Rb2CuZnF6 (I4/mmm) by DFT (r2SCAN) → volume per atom 14 Å3/atom
BiCoFeO5 (Pbam) by r²SCAN+U → 44 component of the elastic stiffness tensor in Voigt notation 66.3 GPa, 55 component of the elastic stiffness tensor in Voigt notation 85.9 GPa, 66 component of the elastic stiffness tensor in Voigt notation 53.9 GPa